Calculated properties

Task: estimate the r2SCAN+rVV10 result for WO(P2O7) [C2/m].
Answer: volume of the unit cell (44 atoms) 533.7 Å³ and volume per atom 12.13 Å³

Task: estimate the DFT (PBEsol) result for tetragonal zinc sulfide [P42/mnm].
Answer: volume of the unit cell (8 atoms) 161.9 Å³

Q: What does PET-OMat-S+D3(BJ) (machine-learned potential) give for CuAgSbO3 [Pc]?
A: The volume of the unit cell is 318.5 Å³, the number of atoms in the cell is 24 and the volume per atom is 13.27 Å³.

Task: estimate the r2SCAN+D3(BJ) result for trigonal NaK3Te2O6 [P-3].
Answer: volume of the unit cell 212.7 Å³ and number of formula units Z 1

Task: estimate the DFT (PBEsol) result for rhombohedral Ta2Mg2SrO8 [R3m].
Answer: volume of the unit cell (hexagonal axes) 535.2 Å³ and number of formula units Z 3

Q: What does HSE06+D3 give for monoclinic TlIn2GaO8H4 [P21]?
A: The volume of the unit cell (Z = 2) is 304.6 Å³.

Task: estimate the r2SCAN meta-GGA result for tetragonal potassium hexafluorostannate [P42/mnm].
Answer: volume of the unit cell (Z = 2) 342.2 Å³ and volume per atom 19.01 Å³

Q: What does r2SCAN+D3(BJ) give for monoclinic Te4O4SeS3 [Cm]?
A: The volume of the unit cell (24 atoms) is 461.9 Å³ and the volume per atom is 19.25 Å³.

Q: What does PBEsol+U give for hexagonal CmCl3 [P63/m]?
A: The volume of the unit cell is 194.5 Å³ and the number of atoms in the cell is 8.

Task: estimate the DFT (PBE) result for hcp Au [P63/mmc].
Answer: volume of the unit cell (2 atoms) 36.02 Å³ and volume per atom 18.01 Å³

Task: estimate the r2SCAN meta-GGA result for tetragonal CoNdSrO4 [I4mm].
Answer: volume of the unit cell (14 atoms) 173.0 Å³

Q: What does r2SCAN+U give for triclinic V3TiO8 [P1]?
A: The volume of the unit cell (24 atoms) is 278.2 Å³.

Task: estimate the r2SCAN meta-GGA result for sulvanite-type copper tantalum telluride.
Answer: volume of the unit cell (Z = 1) 212.0 Å³

Q: What does r2SCAN meta-GGA give for tetragonal WTa2K2O9 [P4mm]?
A: The volume of the unit cell (14 atoms) is 184.1 Å³.

Q: What does MACE-MPA-0 (machine-learned potential) give for trigonal W2TaTi2N5 [P3m1]?
A: The volume of the unit cell (Z = 1) is 100.1 Å³.

Task: estimate the HSE06+D3 result for rhombohedral Ga9CdSb9Se [R3m].
Answer: volume of the unit cell (hexagonal axes, 60 atoms) 1659 Å³